Co2La8Ca (space group C2/m) by r²SCAN -> absorption of a small sphere in water (400 to 700 nm) 17 μm²/μm³, absorption of a small sphere in water (700 to 1350 nm) 4.6 μm²/μm³
Tl2TbErSe4 (space group P2/m) by r²SCAN+rVV10 -> distance to the next valence band 1.00 eV
Bi5Ga3Cl12 (space group R-3c) by r²SCAN+rVV10 -> energy of formation -1.08 eV/atom
AuZn (space group R-3m), superlattice period 4 + 4 by r²SCAN+SOC -> density of states within about 0.4 eV of the Fermi level 0.282 states/eV per atom
Sn3GaIn2Ag2 (space group C222) by r²SCAN -> density 7.759 g/cm³, mean distance to the nearest neighbour 3.088 Å, mean distance from In to its 12 nearest neighbours 3.211 Å, mean distance from Ga to its 12 nearest neighbours 3.181 Å
C2H3KN8O2 (space group P-1) by r²SCAN+rVV10 -> mean electron mass 2.70 m_e
PdCoO2/ZnSe(110) by r²SCAN with HSE06 band edges (remark: this method failed a lab check: a barrier's change between two contacts on one III–V crystal; this method failed a lab check: a barrier's change between two nitrides or other such compounds on Si or Ge) -> electron barrier 1.57 eV, hole barrier 0.72 eV
a-Al0.54Hf0.26Si0.12Y0.08Ox by r²SCAN+rVV10 (remark: a learned potential made the glass) -> harmonic heat capacity (500 K) 0.578 J/(g K), harmonic heat capacity (600 K) 0.605 J/(g K)